{"formula": "Bi2GaInS6", "sg": "P-6m2", "xc": "DFT (PBEsol)", "volume of the unit cell [Å³]": 243.3, "number of formula units Z": 1}
{"formula": "orthorhombic PtSi", "sg": "Pnma, orthorhombic", "xc": "r²SCAN-L", "cell volume V (8 atoms) [Å³]": 122.9}
{"formula": "NiB2", "sg": "P63/mmc", "xc": "DFT (PBEsol)", "cell volume [Å³]": 47.25, "number of formula units Z": 2}
{"formula": "B2Co13Nd3", "sg": "P6/mmm, hexagonal", "xc": "DFT (r2SCAN)", "unit cell volume (18 atoms) [Å³]": 238.9}
{"formula": "AlCl2F", "sg": "Immm, orthorhombic", "xc": "r²SCAN+rVV10", "volume of the unit cell (Z = 2) [Å³]": 143.3, "volume per atom [Å³]": 17.91}
{"formula": "ZrS3", "sg": "Cmcm", "xc": "rev-vdW-DF2", "cell volume V [Å³]": 337.2, "number of atoms in the cell": 16}
{"formula": "FeIr2Ni8", "sg": "C2/m, monoclinic", "xc": "DFT (r2SCAN)", "remark": "doubtful", "conventional cell volume [Å³]": 251.9, "number of formula units Z": 2}
{"formula": "AlInPSb", "sg": "Pmm2, orthorhombic", "xc": "DFT-LDA", "unit cell volume [Å³]": 105.2, "number of atoms in the cell": 4}
{"formula": "BSi3V5", "sg": "P6_3/mcm, hexagonal", "xc": "DFT (r2SCAN)", "cell volume V [Å³]": 214.0, "number of formula units Z": 2, "volume per atom [Å³]": 11.89}
{"formula": "AlAsBi3In3", "sg": "Pmm2, orthorhombic", "xc": "hybrid DFT (HSE06)", "conventional cell volume [Å³]": 270.8, "number of formula units Z": 1}
{"formula": "BeMg2SSeTe", "sg": "Cm, monoclinic", "xc": "DFT (PBEsol)", "unit-cell volume (Z = 4) [Å³]": 566.7}
{"formula": "stannite-type CoCu2GeSe4", "xc": "DFT (PBEsol)", "conventional cell volume (Z = 2) [Å³]": 328.7, "volume per atom [Å³]": 20.54}
{"formula": "KFeSi3O8", "sg": "P-1", "xc": "PBE+U", "unit-cell volume (Z = 2) [Å³]": 394.4, "volume per atom [Å³]": 15.17}
{"formula": "Al2MgP2S", "sg": "P6_3mc, hexagonal", "xc": "hybrid DFT (HSE06)", "volume of the conventional unit cell [Å³]": 254.6, "number of atoms in the cell": 12}
{"formula": "Al2As3Ga2Sb", "sg": "Fmm2, orthorhombic", "xc": "PET-MAD-S 1.6 (machine-learned potential)", "unit-cell volume [Å³]": 779.0, "number of atoms in the cell": 32, "volume per atom [Å³]": 24.34}
{"formula": "Al2GaN3", "sg": "Cm, monoclinic", "xc": "r²SCAN+rVV10", "cell volume [Å³]": 256.6, "number of formula units Z": 4, "volume per atom [Å³]": 10.69}